formula, space group, method, result
hexagonal gadolinium sesquioxide, P3̄m1, DFT-PBEsol, cell volume 69.39 Å³; number of formula units Z 1; volume per atom 13.88 Å³
BaMgGe, P4/nmm, SG4, cell volume (6 atoms) 166.5 Å³